[DFT-r2SCAN] Sn2GeAsP2 (space group #42): incompressibility = 68 GPa
[r2SCAN+rVV10] NbBaCsSe4 (space group #11): mean atoms-in-molecules (AIM) charge on Cs = 0.82 e, mean atoms-in-molecules (AIM) charge on Ba = 1.47 e, mean atoms-in-molecules (AIM) charge on Nb = 1.67 e, mean atoms-in-molecules (AIM) charge on Se = -0.99 e
[DFT-HSE06] TiZr2Zn3N6 (space group #12): theoretical min. direct gap = 2.400 eV
[DFT-r2SCAN] IrNiY2 (space group #225): interband imaginary permittivity ε″ at 0.5 eV = 43, interband imaginary permittivity ε″ at 0.75 eV = 40, interband imaginary permittivity ε″ at 1 eV = 32, interband imaginary permittivity ε″ at 1.25 eV = 17, interband imaginary permittivity ε″ at 1.5 eV = 12, interband imaginary permittivity ε″ at 2 eV = 9.5
[DFT-r2SCAN] LiTiSn(PO4)3 (space group R3c): E_f = -2.51 eV/atom
[r2SCAN+U+rVV10] CrYTlBr6 (space group #5): hole mass mh at 5 degrees from [10−1] = 2.3 m_0, hole effective mass along [010] = 12 m_0, hole mass mh at 3 degrees from [101] = 43 m_0
[r2SCAN+rVV10] NpYCs2Se4 (space group #10): Vzz(Y) = 1.62 ×10²¹ V/m², η of the EFG at Y = 0.01
[r2SCAN+rVV10] hexagonal CdS (0001)A on rhombohedral Al2O3 (0001): closest atomic contact across the interface = 2.26 Å